Calculated properties

silver cobalt telluride AgCoTe2 (No. 166) by r2SCAN+rVV10 -> occupation n_5p per Te atom 4.3, barycentre of the filled part of the Te 5p band referenced to the Fermi energy -3.89 eV
lanthanum yttrium oxide La3YO6 (No. 206) by DFT-r2SCAN -> occupation n_2p per O atom 4.8, normalized first moment of the occupied O 2p projected density of states about the VBM -1.31 eV
strontium lanthanum rhodium oxide SrLa3Rh4O12 (No. 6) by DFT-r2SCAN -> occupation n_5d per La atom 1.1, barycentre of the filled part of the La 5d band referenced to the Fermi energy -4.12 eV, occupation n_4f per La atom 0.2, barycentre of the filled part of the La 4f band referenced to the Fermi energy -2.87 eV, occupation n_4d per Rh atom 7.2, barycentre of the filled part of the Rh 4d band referenced to the Fermi energy -2.81 eV
BiMg2SbO6 (No. 146) by DFT-r2SCAN -> occupation n_6s per Bi atom 1.8, normalized first moment of the occupied Bi 6s projected density of states about the VBM -8.20 eV, occupation n_6p per Bi atom 1.3, normalized first moment of the occupied Bi 6p projected density of states about the VBM -4.25 eV, occupation n_5s per Sb atom 0.7, normalized first moment of the occupied Sb 5s projected density of states about the VBM -8.26 eV
yttrium rhodium arsenide YRhAs (No. 189) by DFT-r2SCAN -> occupation n_4d per Y atom 2.2, barycentre of the filled part of the Y 4d band referenced to the Fermi energy -3.12 eV, occupation n_4d per Rh atom 8.3, barycentre of the filled part of the Rh 4d band referenced to the Fermi energy -2.60 eV, occupation n_4s per As atom 1.5, barycentre of the filled part of the As 4s band referenced to the Fermi energy -11.97 eV
titanium gallium oxide Ti3GaO (No. 63) by DFT-r2SCAN -> occupation n_2p per O atom 4.9, barycentre of the filled part of the O 2p band referenced to the Fermi energy -7.70 eV
AcAsO4 (No. 14) by DFT-r2SCAN -> occupation n_6d per Ac atom 1.0, normalized first moment of the occupied Ac 6d projected density of states about the VBM -2.49 eV, occupation n_5f per Ac atom 0.4, normalized first moment of the occupied Ac 5f projected density of states about the VBM -1.99 eV, occupation n_4s per As atom 0.5, normalized first moment of the occupied As 4s projected density of states about the VBM -7.47 eV
CsAgBaBr4 (P21/m) by r2SCAN+rVV10 -> occupation n_5p per Cs atom 6.0, normalized first moment of the occupied Cs 5p projected density of states about the VBM -7.39 eV, occupation n_4d per Ag atom 9.9, normalized first moment of the occupied Ag 4d projected density of states about the VBM -2.35 eV, occupation n_5p per Ba atom 6.0, normalized first moment of the occupied Ba 5p projected density of states about the VBM -12.02 eV
Y5Ag4Ga (P4/mmm) by DFT-r2SCAN -> occupation n_4d per Y atom 2.1, barycentre of the filled part of the Y 4d band referenced to the Fermi energy -1.97 eV, occupation n_4d per Ag atom 9.7, barycentre of the filled part of the Ag 4d band referenced to the Fermi energy -5.24 eV, occupation n_4s per Ga atom 1.2, barycentre of the filled part of the Ga 4s band referenced to the Fermi energy -6.42 eV
Li2MnF6 (P-3m1) by r2SCAN+U -> occupation n_3d per Mn atom 4.6, normalized first moment of the occupied Mn 3d projected density of states about the VBM -3.52 eV, occupation n_2p per F atom 5.6, normalized first moment of the occupied F 2p projected density of states about the VBM -2.05 eV
Ba3Zn9Ga2 (Immm) by DFT-r2SCAN -> occupation n_4p per Ga atom 3.2, barycentre of the filled part of the Ga 4p band referenced to the Fermi energy -2.95 eV
La-Au-In compound LaAu9In2 (No. 166) by DFT-r2SCAN -> occupation n_5s per In atom 1.5, barycentre of the filled part of the In 5s band referenced to the Fermi energy -4.93 eV, occupation n_5p per In atom 2.1, barycentre of the filled part of the In 5p band referenced to the Fermi energy -3.60 eV